Formula & Symmetry & System & measured & Method & Remark & E_form [eV/atom] \\
\hline
w-InN & - & - & formation enthalpy -19.3 kJ/mol (wurtzite) & GGA-PBEsol & doubtful: it includes the strain energy of another functional's geometry & -0.15 \\
Fe3Pt4Cu2 & C2/m & - & - & r²SCAN & - & -0.27 \\
MgZn2SeTe2 & P3m1 & - & - & PET-OMat-S (machine-learned potential) & - & -0.65 \\
Ni2CuSe6 & C2/m & - & - & r2SCAN+rVV10 & - & -0.23 \\
Ti5Te6 & C2/m & - & - & r2SCAN+rVV10 & - & -0.84 \\
HfTa3WC5 & I4mm & - & - & r²SCAN & - & -0.62 \\
Sc2HfAu & P4/mmm & - & - & DFT-LDA & - & -0.42 \\
K2GaAsI6 & R3 & - & - & r2SCAN+rVV10 & - & -0.80 \\
cristobalite-type BPO4 & I-4 & - & - & revTPSS & - & -2.30 \\
Ag3PSe4 & Pmn21 & - & - & HSE & - & -0.20 \\
Zr2MnZn3 & R-3m & - & - & r²SCAN & - & -0.33 \\
RhPS & Pmn21 & - & - & r²SCAN & - & -0.84 \\
Ta2RhGa3 & P63/mmc & - & - & r²SCAN & - & -0.44 \\
Pd11Ag3Si6 & Pmc21 & no spin & - & r²SCAN & - & -0.54 \\
orthorhombic Al2Mo3O12 & - & - & - & HSE & - & -2.31 \\
Sr4AgAu & P4/mmm & - & - & r²SCAN & - & -0.31 \\
moissanite-6H (SiC) & - & initial space group P63mc & formation enthalpy -65.2 kJ/mol (6H, 298 K) & RPA@r2SCAN & - & -0.34 \\
Hf5GeN8 & R-3m & - & - & SevenNet-0 (machine-learned potential) & - & -1.38 \\
YMg14Cu & Amm2 & - & - & r²SCAN & - & 0.02 \\
CaRhSi & P4/nmm & - & - & vdW-DF-cx & - & -0.84 \\
CsKO2Cl & Cm & - & - & LAK & doubtful: it includes the strain energy of another functional's geometry & -1.41 \\
Ag2PbSiTe4 & I-42m & - & - & TM & doubtful: it includes the strain energy of another functional's geometry & 0.00 \\
Y3Pd2 & R-3 & - & - & r²SCAN & - & -0.73 \\
Na2TlInI4 & P2/m & - & - & r²SCAN & - & -1.16 \\